Computed values

crystal & space group & method & result \\
\hline
Sc$_{6}$Ni$_{7}$Zn$_{16}$ & No. 225 & DFT (r2SCAN) & modulus of rigidity 49.6 GPa; elastic modulus 131 GPa; Poisson's ratio ν 0.32; volumetric mass density 6.80 g/cm³; modulus of hydrostatic compression 118 GPa; universal elastic anisotropy index 1.8 \\
Mg$_{2}$O(SO$_{4}$) & No. 12 & DFT (r2SCAN) & frequency ω of the strongest infrared-active mode 1230 cm^-1; I$_{IR}$ of the strongest band 896 km/mol; sum of infrared (IR) band intensities 4773 km/mol; highest longitudinal-optic (LO) polar mode frequency 1313 cm^-1 \\